At the HSE06+D3 level, a freestanding sheet of scandium tribromide (ScBr₃) (R3̄) (4 layers) (remark: doubtful: the cell may not be fully relaxed) shows an energy of cleavage of 0.2 J m-2.